Simulation summary

| Formula | Space group | Case | Theory | Remark | Result |
|---|---|---|---|---|---|
| KCmO2 | R-3m | - | r2SCAN | - | in-plane (ab) electron effective mass 0.40 m_0; electron effective mass along c 0.46 m_0 |
| Ga₄SbAs₃ | P4̄3m | O-on-Sb substitution | DD-RSH-CAM | further charges may be stable | transition level ε(+1/-1) measured from the VBM 0.71 eV; transition level ε(+1/-1) measured down from the CBM 0.20 eV |
| FeCoNi₂ | Cmmm | - | r2SCAN | - | intensity reflection coefficient at 450 nm 61 %; intensity reflection coefficient at 550 nm 62 %; intensity reflection coefficient at 633 nm 65 %; intensity reflection coefficient at 650 nm 65 % |
| C₆H₂₀CuNiO₁₆ | P1̄ | - | r2SCAN+U+rVV10 | - | convex hull distance ΔE_hull 46 meV atom⁻¹; crystallographic density Dx 2.18 g/cm3 |
| AgCd₃Zr₃F₂₀ | P6₃/m | - | r2SCAN | - | minimum Zr–F interatomic distance 2.00 angstrom; minimum Ag–F interatomic distance 2.10 angstrom; minimum Cd–F interatomic distance 2.20 angstrom |
| Ag₆MgF₈ | R3̄ | p-type transport | r2SCAN + spin-orbit coupling | The undoped crystal's own electrons and holes change the coefficient by 10 μV/K or more up to 10¹⁸ per cm³ at 600 K and up to 10²⁰ at 900 K, and the second set's often at heavier doping and lower temperature too. Those values, of which some even have their sign reversed, hang on the gap, and on giving electrons and holes the same relaxation time. r2SCAN usually makes a gap too narrow. HSE06 gives these bands a gap of 2.28 eV; The holes are so heavy that they may hop rather than move in bands, which the calculation assumes | S (600 K, doping 1e+18 cm⁻³) 614 uV/K; S (600 K, doping 1e+19 cm⁻³) 693 uV/K; S (600 K, doping 1e+20 cm⁻³) 498 uV/K; S (600 K, doping 1e+21 cm⁻³) 299 uV/K |
| BaPt₄In₆ | P6̄m2 | - | r2SCAN | - | C11 156 GPa; C12 77.9 GPa; C13 83.4 GPa; C33 154 GPa; C44 43.7 GPa |
| Cs2HgPu3O12 | P-1 | - | r2SCAN+U | - | minimum Pu–O interatomic distance 1.77 angstrom; minimum Hg–O interatomic distance 2.01 angstrom; minimum Cs–O interatomic distance 3.13 angstrom |
| double perovskite Ca₂InOsO₆ | - | - | r2SCAN | - | phonon cut-off frequency ν_max 754 cm⁻¹; arithmetic mean of the phonon frequencies 331 cm⁻¹; Debye temperature from the mean phonon frequency 635 K; width of the widest forbidden frequency range between phonon bands 65 cm⁻¹; zero-point energy 61.6 meV atom⁻¹; cv at 298 K 0.411 kJ/(kg K) |
| NiCu₂Al | F4̄3m | - | SevenNet-0 (machine-learned potential) | - | lowest q = 0 optical phonon frequency ν_opt (minus sign if imaginary) 144.9 cm⁻¹ |
| MgYAuAg | - | (110)-oriented film, about 7 Å thick, with copper in place of the outermost silver | HSEsol | - | calculated bandgap energy 0.00 eV |
| Sm₂Te₅ | Cmcm | - | r2SCAN+rVV10 | - | average Bader volume per Sm atom 19.3 Å³; average Bader volume per Te atom 34.7 Å³ |
| Rh₆IrPt₅ | Immm | - | r2SCAN | - | C_abs/V of a small sphere in water (400–700 nm) 7.5 μm²/μm³; C_abs/V of a small sphere in water (700–1350 nm) 1.5 μm²/μm³ |
| Li3Eu3Te2O12 | Ia-3d | (110) surface | the study of adsorption in HSE06 (starting from r2SCAN's structures) | - | E_ads of OH (HSE06) 0.54 eV |
| La₂(CN₂)NCl | Cmmm | electrons as charge carriers | r2SCAN + spin-orbit coupling | - | maximum power factor divided by relaxation time at 300 K 6.2 ×10¹⁰ W/(m K² s); maximum power factor divided by relaxation time at 600 K 14 ×10¹⁰ W/(m K² s); maximum power factor divided by relaxation time at 900 K 19 ×10¹⁰ W/(m K² s) |
| Zr₃Pd₄Bi₂Sb₂ | I4̄2m | - | r2SCAN | - | minimum Pd–Sb interatomic distance 2.70 angstrom; minimum Zr–Pd interatomic distance 2.71 angstrom; minimum Pd–Bi interatomic distance 2.83 angstrom |